Simulation summary

compound & space group & theory & result \\
\hline
Ag2BeS2SnTe2 & #5 & BEEF-vdW & cell volume V 428.4 Å³; number of atoms in the cell 16 \\
HfNiPb & F-43m & DFT (PBE) & cell volume V 239.3 Å³; number of formula units Z 4 \\